Simulation summary

1. BaYF5 in C2/c, at 300 K: r²SCAN third-order force as a percentage of the second-order force for classical thermal displacements 18, % of heat-carrying phonon scattering from 4ph processes 13, off-diagonal contribution to lattice thermal conductivity in percent 16
2. Sr3Mn2O7 in I4/mmm, at 600 K: r2SCAN+U third-order force as a percentage of the second-order force for classical thermal displacements 19, % of heat-carrying phonon scattering from 4ph processes 12, off-diagonal contribution to lattice thermal conductivity in percent 14
3. Nd₄N₂Se₃ in C2/c, at 300 K: r²SCAN third-order force as a percentage of the second-order force for classical thermal displacements 16, % of heat-carrying phonon scattering from 4ph processes 12, off-diagonal contribution to lattice thermal conductivity in percent 10
4. RbPbIO₆ in P6₃22, at 600 K: r²SCAN third-order force as a percentage of the second-order force for classical thermal displacements 20, % of heat-carrying phonon scattering from 4ph processes 19, off-diagonal contribution to lattice thermal conductivity in percent 17
5. Ba₆PtTi₅O₁₈ in P3m1, at 600 K: r²SCAN third-order force as a percentage of the second-order force for classical thermal displacements 20, % of heat-carrying phonon scattering from 4ph processes 22, off-diagonal contribution to lattice thermal conductivity in percent 53
6. CoGeRuO6 in P-31c, at 300 K: r2SCAN+U third-order force as a percentage of the second-order force for classical thermal displacements 15, % of heat-carrying phonon scattering from 4ph processes 3, off-diagonal contribution to lattice thermal conductivity in percent 4
7. CrB-type WB, at 600 K: r²SCAN third-order force as a percentage of the second-order force for classical thermal displacements 17, % of heat-carrying phonon scattering from 4ph processes 8, off-diagonal contribution to lattice thermal conductivity in percent 1
8. KLi₆BiO₆ in R3̄m, at 300 K: r²SCAN third-order force as a percentage of the second-order force for classical thermal displacements 20, % of heat-carrying phonon scattering from 4ph processes 13, off-diagonal contribution to lattice thermal conductivity in percent 7
9. Cu₆SnWSe₈ in F4̄3m, at 600 K: r²SCAN third-order force as a percentage of the second-order force for classical thermal displacements 29, % of heat-carrying phonon scattering from 4ph processes 22, off-diagonal contribution to lattice thermal conductivity in percent 7
10. vacancy-ordered double perovskite Cs2PtCl6 in Fm-3m, at 300 K: r2SCAN+rVV10 third-order force as a percentage of the second-order force for classical thermal displacements 20, % of heat-carrying phonon scattering from 4ph processes 16, off-diagonal contribution to lattice thermal conductivity in percent 8
11. AuGeP in C2, at 300 K: r²SCAN third-order force as a percentage of the second-order force for classical thermal displacements 14, % of heat-carrying phonon scattering from 4ph processes 8, off-diagonal contribution to lattice thermal conductivity in percent 0.00
12. VBSe₃ in R3̄, at 600 K: r2SCAN+rVV10 third-order force as a percentage of the second-order force for classical thermal displacements 26, % of heat-carrying phonon scattering from 4ph processes 7, off-diagonal contribution to lattice thermal conductivity in percent 7
13. AgCd2GaSe4 in I-42m, at 300 K: r2SCAN+rVV10 third-order force as a percentage of the second-order force for classical thermal displacements 23, % of heat-carrying phonon scattering from 4ph processes 32, off-diagonal contribution to lattice thermal conductivity in percent 7
14. NaLaCoWO₆ in P2₁, at 600 K: r2SCAN+U third-order force as a percentage of the second-order force for classical thermal displacements 22, % of heat-carrying phonon scattering from 4ph processes 11, off-diagonal contribution to lattice thermal conductivity in percent 36
15. MgSnTeO₆ in P3̄1c, at 300 K: r²SCAN third-order force as a percentage of the second-order force for classical thermal displacements 12, % of heat-carrying phonon scattering from 4ph processes 5, off-diagonal contribution to lattice thermal conductivity in percent 4
16. Ba₂Sr₂BiSbO in I4mm, at 300 K: r2SCAN+rVV10 third-order force as a percentage of the second-order force for classical thermal displacements 17, % of heat-carrying phonon scattering from 4ph processes 21, off-diagonal contribution to lattice thermal conductivity in percent 7